## Cu2GeS2Te [Imm2]
r²SCAN results
E_f: -0.31 eV per atom

## SrAl2ZrO6 [P4/mmm]
MACE-MPA-0 (machine-learned potential) results
E_f: -3.04 eV per atom

## Bi3Ag3NiSc [Amm2]
r2SCAN+rVV10 results
E_f: -0.22 eV per atom

## IrAgTlBr6 [P312]
r2SCAN+rVV10 results
E_f: -0.44 eV per atom